{"compound": "Ba5P2OSe", "space_group": "Cmc21", "method": "r²SCAN+rVV10", "Bader partial charge averaged over Ba sites [e]": 1.34, "Bader partial charge averaged over P sites [e]": -1.91, "Bader partial charge averaged over O sites [e]": -1.44, "Bader partial charge averaged over Se sites [e]": -1.43}
{"compound": "Ca5Sn3H", "space_group": "I4/mcm", "method": "r2SCAN meta-GGA", "Bader partial charge averaged over Ca sites [e]": 1.36, "Bader partial charge averaged over Sn sites [e]": -1.99, "Bader partial charge averaged over H sites [e]": -0.83}
{"compound": "Ba5Ga2Sn", "space_group": "I4/mcm", "method": "r2SCAN meta-GGA", "Bader partial charge averaged over Ba sites [e]": 1.04, "Bader partial charge averaged over Ga sites [e]": -1.45, "Bader partial charge averaged over Sn sites [e]": -2.29}
{"compound": "CaMgAg4", "space_group": "C2/m", "method": "r2SCAN meta-GGA", "Bader partial charge averaged over Ca sites [e]": 1.36, "Bader partial charge averaged over Mg sites [e]": 1.54, "Bader partial charge averaged over Ag sites [e]": -0.73}